| compound | symmetry | case | theory | remark | result | lab value |
|---|---|---|---|---|---|---|
| La3 O3 P1 | C2/m | - | HSE06 | - | theoretical smallest direct gap 1.97 eV; theoretical energy gap including spin-orbit interaction 1.88 eV | - |
| smithsonite (ZnCO3) | - | - | HSE06 | - | theoretical smallest direct gap 6.82 eV; theoretical energy gap including spin-orbit interaction 5.83 eV | - |
| Bi2 Cs2 Se6 U1 | C2/m | - | HSE06 | - | theoretical smallest direct gap 2.46 eV | - |
| Cu2 K1 Li1 Se2 | P-3m1 | - | HSE06 | - | theoretical smallest direct gap 1.49 eV; theoretical energy gap including spin-orbit interaction 1.47 eV | - |
| As1 Li2 Na1 O4 | Pmn21 | - | r2SCAN | - | theoretical smallest direct gap 5.07 eV | - |
| In1 Na1 O2 | R-3m | structure from r2SCAN relaxation | LC-ωPBE | - | theoretical smallest direct gap 9.02 eV | band gap = 3.9 eV (powder) |
| SiTe3 | Pnma | - | HSE06 | - | theoretical smallest direct gap 0.86 eV; theoretical energy gap including spin-orbit interaction 0.56 eV | - |
| C7H5BrClNO2 | P1 | - | HSE06 | - | theoretical smallest direct gap 4.40 eV; theoretical energy gap including spin-orbit interaction 4.39 eV | - |
| Na1 O4 V2 | C2/c | - | HSE06 | - | theoretical smallest direct gap 1.23 eV | - |
| Ca1 O3 Pd1 Sr1 | Imm2 | - | HSE06 | - | theoretical smallest direct gap 2.41 eV; theoretical energy gap including spin-orbit interaction 2.15 eV | - |
| Fe1 O7 P2 | C2/m | - | HSE06 | - | theoretical smallest direct gap 2.05 eV | - |
| KCr(SeO4)2 | C2/m | - | HSE06 | - | theoretical smallest direct gap 4.64 eV | - |
| AgMgCr2O8 | C2/m | - | r2SCAN | - | theoretical smallest direct gap 0.76 eV | - |
| Ag6 Bi1 F12 | P-1 | - | HSE06 | - | theoretical smallest direct gap 1.01 eV; theoretical energy gap including spin-orbit interaction 0.98 eV | - |
| Ba3 Ca1 O9 Pt2 | C2/c | - | HSE06 | - | theoretical smallest direct gap 0.67 eV | - |
| Mn1 N5 Sr5 | C2/m | - | HSE06 | - | theoretical smallest direct gap 0.54 eV | - |
| Ac1 Cu2 La3 O8 | P4mm | - | r2SCAN | - | theoretical smallest direct gap 0.56 eV; theoretical energy gap including spin-orbit interaction 0.12 eV | - |
| O6 Os1 Pu1 Rb1 | Imma | - | HSE06 | - | theoretical smallest direct gap 0.90 eV | - |
| Br4 F2 Os1 Rb2 | C2/m | - | r2SCAN+rVV10 | - | theoretical smallest direct gap 0.98 eV; theoretical energy gap including spin-orbit interaction 0.96 eV | - |
| Cr3 F8 In2 | P-1 | - | HSE06 | - | theoretical smallest direct gap 2.79 eV | - |
| Ag1 Cl3 H1 Rb1 | C2/m | - | r2SCAN+rVV10 | - | theoretical smallest direct gap 3.60 eV | - |
| arsenopyrite-type FeAsSe | - | - | GW (G0W0@r2SCAN) | - | theoretical smallest direct gap 0.77 eV; quasiparticle renormalization factor Z at the VBM 0.66; CBM quasiparticle weight Z 0.67; theoretical energy gap including spin-orbit interaction 0.70 eV; theoretical lowest direct bandgap including spin-orbit interaction 0.77 eV | band gap = 0.6 eV (arsenopyrite type, ceramic, thermal gap, from data at 600-900 K, resistivity versus temperature) |
| Cd3ZnCl8 | R-3m | - | HSE06 | - | theoretical smallest direct gap 5.05 eV; theoretical energy gap including spin-orbit interaction 5.03 eV | - |
| Cl1 O3 Se1 Tb1 | Pnma | - | HSE06 | 4f levels left out | theoretical smallest direct gap 6.12 eV | - |
| B1 Bi1 O3 | P21/c | - | GW (G0W0@r2SCAN) | - | theoretical smallest direct gap 5.15 eV; quasiparticle renormalization factor Z at the VBM 0.79; CBM quasiparticle weight Z 0.83; theoretical energy gap including spin-orbit interaction 4.67 eV; theoretical lowest direct bandgap including spin-orbit interaction 4.77 eV | - |
| Li10 O9 Zn4 | P42/nmc | - | HSE06 | - | theoretical smallest direct gap 4.14 eV; theoretical energy gap including spin-orbit interaction 4.14 eV | - |
| In1 Na1 S2 | R-3m | - | HSE06 | - | theoretical smallest direct gap 3.02 eV | - |
| C49H26 | P1 | - | HSE06 | - | theoretical smallest direct gap 2.09 eV; theoretical energy gap including spin-orbit interaction 2.04 eV | - |
| C4H4N2NiO10V4 | Cmcm | - | HSE06 | - | theoretical smallest direct gap 1.66 eV | - |
| Cl12 Li2 Pb5 | C2/m | - | r2SCAN+rVV10 | - | theoretical smallest direct gap 3.53 eV; theoretical energy gap including spin-orbit interaction 2.53 eV | - |
| Ba2 Nd1 O6 Ru1 | Fm-3m | - | HSE06 | 4f levels left out | theoretical smallest direct gap 2.42 eV | - |
| Ca1 Se1 | P63/mmc | - | HSE06 | - | theoretical smallest direct gap 3.52 eV | Ca1 Se1 (NaCl type, Fm-3m): smallest direct gap = 4.9 eV (single crystal, 2 K, direct gap at X point) |